Computed values

compound; space group; method; result
Zn4Se3S; R3m; r2SCAN; "mean phonon frequency (Zn) 147 cm-1; mean phonon frequency (Se) 165 cm-1; mean phonon frequency (S) 258 cm-1"
IrO(PO4); #15; r2SCAN; "mean phonon frequency 482 cm-1; Debye temperature of the mean phonon frequency 925 K; widest phonon gap 193 cm-1; zero point energy 89.7 meV/atom; isochoric specific heat at 298 K 0.376 J/(g K)"
tantalum trisulfide; #11; r2SCAN+rVV10; "mean phonon frequency 245 cm-1; Debye temperature of the mean phonon frequency 470 K; widest phonon gap 0 cm-1; zero point energy 45.6 meV/atom; isochoric specific heat at 298 K 0.316 J/(g K)"
CuNi2(PO4)2; #14; r2SCAN+U; "mean phonon frequency (Cu) 201 cm-1; mean phonon frequency (Ni) 214 cm-1; mean phonon frequency (P) 639 cm-1; mean phonon frequency (O) 531 cm-1"
Ni4Ta2O9; #165; r2SCAN+U; "mean phonon frequency (Ni) 217 cm-1; mean phonon frequency (Ta) 175 cm-1; mean phonon frequency (O) 458 cm-1"
strontium cobalt vanadate; #110; r2SCAN+U; "mean phonon frequency (Sr) 102 cm-1; mean phonon frequency (Co) 205 cm-1; mean phonon frequency (V) 417 cm-1; mean phonon frequency (O) 430 cm-1"
RbCaAs; #129; r2SCAN+rVV10; "mean phonon frequency (Rb) 60 cm-1; mean phonon frequency (Ca) 181 cm-1; mean phonon frequency (As) 120 cm-1"
La2ScGaO6; #14; r2SCAN; "mean phonon frequency (La) 129 cm-1; mean phonon frequency (Sc) 312 cm-1; mean phonon frequency (Ga) 234 cm-1; mean phonon frequency (O) 390 cm-1"
Cs2Ba2US6; #12; r2SCAN+rVV10; "mean phonon frequency (Cs) 55 cm-1; mean phonon frequency (Ba) 89 cm-1; mean phonon frequency (U) 125 cm-1; mean phonon frequency (S) 200 cm-1"
Ag2BeSiTe4; I-4; r2SCAN+rVV10; "mean phonon frequency (Ag) 81 cm-1; mean phonon frequency (Be) 417 cm-1; mean phonon frequency (Si) 315 cm-1; mean phonon frequency (Te) 112 cm-1"
Sr2HfSnO6; #14; r2SCAN; "mean phonon frequency (Sr) 131 cm-1; mean phonon frequency (Hf) 170 cm-1; mean phonon frequency (Sn) 226 cm-1; mean phonon frequency (O) 404 cm-1"
CuPdO2; #53; r2SCAN; "mean phonon frequency (Cu) 212 cm-1; mean phonon frequency (Pd) 201 cm-1; mean phonon frequency (O) 489 cm-1"